DFT results

orthorhombic Hf₂TaNbC₄ [Cmmm] by PBEsol => volume of the unit cell 184.6 Å³, number of formula units Z 2, volume per atom 11.53 Å³
tetragonal Fe₅Al₄Si [P4/mmm] by PET-OMat-S (machine-learned potential) => unit cell volume 115.7 Å³, number of atoms in the cell 10